First-principles data

hexagonal Y3NiHg2In3 (space group No. 189) / DFT (r2SCAN) / convex hull distance ΔE_hull 0.0 meV atom⁻¹ / cohesive energy per atom 3.40 eV/atom / density of states at the Fermi energy 0.41 per eV per atom / unrenormalized Sommerfeld coefficient γ0 8.73 mJ/(mol K²) / ρ_calc 8.65 g/cc / formation energy E_f calculated with spin–orbit coupling (SOC) -0.651 eV/atom
monoclinic BiSc6Te5 (space group No. 12) / r²SCAN+rVV10 / convex hull distance ΔE_hull 63 meV atom⁻¹ / cohesive energy per atom 4.58 eV/atom / density of states at the Fermi energy 0.67 per eV per atom / unrenormalized Sommerfeld coefficient γ0 18.8 mJ/(mol K²) / ρ_calc 6.08 g/cc / formation energy E_f calculated with spin–orbit coupling (SOC) -1.209 eV/atom
hexagonal Y3NiIr2Al3 (space group No. 189) / DFT (r2SCAN) / convex hull distance ΔE_hull 39 meV atom⁻¹ / cohesive energy per atom 5.51 eV/atom / density of states at the Fermi energy 0.58 per eV per atom / unrenormalized Sommerfeld coefficient γ0 12.33 mJ/(mol K²) / ρ_calc 7.85 g/cc / formation energy E_f calculated with spin–orbit coupling (SOC) -0.834 eV/atom
Sr6AgIn3 (space group P21/m) / DFT (r2SCAN) / convex hull distance ΔE_hull 48 meV atom⁻¹ / cohesive energy per atom 2.46 eV/atom / density of states at the Fermi energy 0.37 per eV per atom / unrenormalized Sommerfeld coefficient γ0 8.6 mJ/(mol K²) / ρ_calc 4.58 g/cc
triclinic CaAu8Sb3 (space group No. 1) / DFT (r2SCAN) / convex hull distance ΔE_hull 98 meV atom⁻¹ / cohesive energy per atom 3.24 eV/atom / density of states at the Fermi energy 0.36 per eV per atom / unrenormalized Sommerfeld coefficient γ0 10.2 mJ/(mol K²) / ρ_calc 13.14 g/cc / formation energy E_f calculated with spin–orbit coupling (SOC) -0.147 eV/atom
orthorhombic Mn5Fe5Si6 (space group No. 38) / DFT (r2SCAN) / convex hull distance ΔE_hull 10 meV atom⁻¹ / cohesive energy per atom 4.56 eV/atom / density of states at the Fermi energy 0.55 per eV per atom / unrenormalized Sommerfeld coefficient γ0 20.6 mJ/(mol K²) / ρ_calc 6.24 g/cc
BaPtTe (space group P-6m2) / r²SCAN+rVV10 / convex hull distance ΔE_hull 123 meV atom⁻¹ / cohesive energy per atom 4.90 eV/atom / density of states at the Fermi energy 0.06 per eV per atom / unrenormalized Sommerfeld coefficient γ0 0.42 mJ/(mol K²) / ρ_calc 8.89 g/cc / formation energy E_f calculated with spin–orbit coupling (SOC) -1.244 eV/atom
monoclinic Sr6As2PTe (space group No. 14) / r²SCAN+rVV10 / convex hull distance ΔE_hull 132 meV atom⁻¹ / cohesive energy per atom 3.67 eV/atom / density of states at the Fermi energy 0.14 per eV per atom / unrenormalized Sommerfeld coefficient γ0 3.3 mJ/(mol K²) / ρ_calc 3.88 g/cc / formation energy E_f calculated with spin–orbit coupling (SOC) -1.289 eV/atom